DFT results

tetragonal Ni₅AlSb [P4/mmm]
functional: DFT-r2SCAN
spectral extent of optical hyperbolicity: 0.00 eV
average interband ε₂ between 800 and 2500 nm: 65

monoclinic NaLiCeSe₃ [P2₁/m]
functional: r2SCAN+rVV10
electron DOS effective mass: 29 m_0
effective density of states in the conduction band at 300 K: 4e+21 cm^-3
energy of the next conduction band above the lowest one: 0.00 eV
hole mass: 2.0 m_0
density-of-states mass md* for holes: 5.8 m_0
effective density of states in the valence band at 300 K: 3.5e+20 cm^-3

NiZr on amorphous ZrO2
functional: r2SCAN with HSE06 band edges
remark: a learned potential made the glass; doubtful
EF − Ev at the interface: 4.211 eV

cubic Li₃TaTe₄ [P-43m]
functional: DFT-PBEsol
bulk modulus B0: 8 GPa

Ag4SnP10 [R3m], (10-11) surface, ending in AgP3 over 3 P
functional: DFT-r2SCAN
work function φ: 5.53 eV

Rb2IrCl4F2 [C2/m]
functional: DFT-HSE06
largest unsigned sphere-projected magnetic moment among iridium sites: 0.52 Bohr magnetons

AgTaO3 [P4/mbm], (201) surface, ending in half a plane of AgO over O, from the bulk band edges
functional: DFT-r2SCAN
surface ionisation energy: 6.14 eV

K2NdP5O15 [Cc]
functional: DFT-HSE06
remark: 4f levels left out
calculated energy band gap: 7.22 eV

orthorhombic HfV₂O₅ [Cmc2₁]
functional: r2SCAN+U
magnetic moment per atom: 0.00 μB/atom

PdSn₃/Si(110) Schottky junction
functional: DFT-r2SCAN
interfacial energy: 0.67 J m-2

SrCu2Au3 [P6/mmm]
functional: DFT-r2SCAN
calculated band-gap energy (incl. SOC): 0.00 eV

tetragonal Cu₅SnGe [P4/mmm]
functional: DFT-r2SCAN
4s orbital population per Ge atom (occupied states): 1.5
barycentre of the filled part of the Ge 4s band referenced to the Fermi energy: -9.55 eV
4p orbital population per Ge atom (occupied states): 3.6
barycentre of the filled part of the Ge 4p band referenced to the Fermi energy: -3.92 eV

triclinic Ga₈Ti₈O₂₇S [P1]
functional: DFT-HSE06
calculated band-gap energy (incl. SOC): 4.13 eV
volumetric mass density: 4.04 g/cm³
formation energy with respect to competing phases: 102 meV/atom

Ti3Zn3O [Fd-3m]
functional: DFT-r2SCAN
resistivity ρ at 300 K: 120.0 μΩ cm

tetragonal AgAlSnSe₄ [I-4]
functional: r2SCAN+rVV10
elastic stiffness C11: 48.4 GPa
elastic stiffness C12: 21.4 GPa
elastic stiffness C13: 32.1 GPa
elastic stiffness C33: 49.4 GPa
elastic stiffness C44: 24.1 GPa
elastic stiffness C66: 18.9 GPa

Ba2ZnSe3 [Pnma]
functional: r2SCAN+rVV10
average Bader volume per Ba atom: 27.3 Å3
average Bader volume per Zn atom: 14.7 Å3
average Bader volume per Se atom: 35.9 Å3

orthorhombic Ca₆Zn₂Al [Immm]
functional: DFT-r2SCAN
saturation magnetisation μ_0M_s: 0.004 T
spin polarization at EF: -4 %

orthorhombic Ag₂SbS₃ [Imm2]
functional: r2SCAN+rVV10
Fermi-level DOS projected onto Ag 4d orbitals (per eV per Ag atom): 0.15
Fermi-level DOS projected onto Sb 5s orbitals (per eV per Sb atom): 0.084
Fermi-level DOS projected onto Sb 5p orbitals (per eV per Sb atom): 0.14
Fermi-level DOS projected onto S 3p orbitals (per eV per S atom): 0.28

NaAg4Br5 [I4/mmm], -0.8% biaxial strain in the (001) plane
functional: GFN1-xTB (tight binding)
elastic strain energy: 0.821 meV/atom
mean in-plane normal stress in the tension-positive convention: -0.681 GPa

hexagonal FeIrGa [P-62m]
functional: r2SCAN + SOC
local orbital moment on Fe for spin quantisation along the c axis: 0.100 Bohr magnetons

rhombohedral UHf₃C₄ [R-3m]
functional: DFT-r2SCAN
magnetic moment per atom: 0.00 μB/atom

hexagonal ScGa₂ [P6/mmm]
functional: PET-OMAD-S (machine-learned potential)
lowest zone-centre optic mode frequency (negative when imaginary): 58.48 cm-1

monoclinic La₃Co₂Ga₃ [C2/m], (0 0 1) slab, treated as non-magnetic
functional: DFT-r2SCAN
γ_surf: 0.91 J m-2

cubic HfFeIrIn [F-43m], (110)-plane biaxial strain: +1.2%
functional: DFT-PBEsol
lowest zone-centre optic mode frequency (negative when imaginary): 152.9 cm-1

rhombohedral Ti₅WRe₄ [R-3m]
functional: DFT-r2SCAN
bulk modulus B0: 230 GPa

rhombohedral Y₂ScInN₄ [R3m]
functional: PET-OMAD-S (machine-learned potential)
Hill shear modulus: 99.99 GPa
Young's modulus (Voigt–Reuss–Hill average): 251.7 GPa
c11: 326.9 GPa
c12: 105.7 GPa
c13: 94.62 GPa
c33: 319.2 GPa

trigonal NaCuNiF₆ [P-31c]
functional: r2SCAN+U
magnetic moment per atom: 0.00 μB/atom

cubic PbSe(100) deposited on cubic AlAs(110)
functional: r2SCAN+rVV10 with HSE06 band edges
VBO (PbSe relative to AlAs): 0.53 eV

monoclinic BaSbBr [P2₁/m]
functional: r2SCAN+rVV10
elastic stiffness C46: -2.2 GPa

monoclinic NiTi₂S₄ [C2/m], (2 0 -1) slab, top layer S, then Ti
functional: DFT-r2SCAN
magnetic moment within the atomic spheres of the uppermost Ti atoms: 0.12 Bohr magnetons
magnetic moment within the atomic spheres of the uppermost Ni atoms: 0.89 Bohr magnetons

MgRhCuZn [Pmmm]
functional: DFT-r2SCAN
remark: metallic, and in good metals electrons carry most of the heat
PBEsol Wiedemann-Franz electronic thermal conductivity κel at 300 K: 85 W m-1 K-1
Pugh ratio (K/G): 2.21
compressional wave velocity: 5.23 km s⁻¹
vt: 2.78 km s⁻¹
mean sound velocity vm: 3.10 km s⁻¹
Debye temperature TD: 386 K
minimum phonon thermal conductivity: 1.0 W m-1 K-1

triclinic KPu(SO₄)₂ [P-1]
functional: r2SCAN+U
magnetic moment per atom: 0.42 μB/atom